DFT results

formula	space group	functional	lattice vibrational free energy at 50 K [meV atom⁻¹]	lattice vibrational free energy at 100 K [meV atom⁻¹]	lattice vibrational free energy at 200 K [meV atom⁻¹]	lattice vibrational free energy at 298 K [meV atom⁻¹]	lattice vibrational free energy at 600 K [meV atom⁻¹]	lattice vibrational free energy at 1000 K [meV atom⁻¹]
Mo$_{2}$N	P6$_{3}$/mmc, no. 194	r²SCAN	56	55	45	27	-66	-246
C$_{6}$H$_{4}$CuN$_{5}$	P$\bar{1}$, no. 2	r2SCAN+rVV10	182	181	175	166	117	13
CsIn$_{3}$O$_{5}$	Pnma, no. 62	r²SCAN	52	49	35	13	-95	-294
Ca$_{3}$PN	Pnma, no. 62	r²SCAN	43	40	26	3	-110	-317
Sr$_{5}$O(PO$_{4}$)$_{3}$	P6$_{3}$/m, no. 176	r²SCAN	76	74	63	44	-47	-221
Mn2TiO6	P-31m	r2SCAN+U	79	78	74	63	-4	-147
Ac$_{2}$BiIrO$_{8}$	P$\bar{1}$, no. 2	r²SCAN	58	55	43	23	-77	-265
Y$_{3}$SbO$_{7}$	P$\bar{1}$, no. 2	r²SCAN	65	63	55	38	-48	-218